Calculated properties

compound  system  method  remark  E_rel (N site, GaN interior, main interface site = 0) [eV]  impurity energy on the N sublattice in the fourth atomic plane of GaN, referenced to the principal interfacial site [eV]  E_rel (N site, GaN atomic layer 2, main interface site = 0) [eV]
Te substituting for N at the Pd(001)/GaN(0001) interface  1.42×10¹⁴ cm⁻²  DFT-HSE06  an idealized interface; the same calculation in r2SCAN failed its lab check on Si and Ge  3.64  2.40  -0.03